First-principles data

Mn2Al2Sn3Si2 (I4/mmm) (nonmagnetic calculation) was studied in r2SCAN, where its formation energy per atom equals -0.07 eV per atom.
Within r2SCAN+rVV10, GaC4N2H4I3 (P-1) is found to have an E_above_hull of 204 meV atom⁻¹, a crystal binding energy relative to isolated atoms of 4.24 eV per atom, a density of 3.29 g cm⁻³ and a DFT+SOC formation energy of -0.156 eV per atom.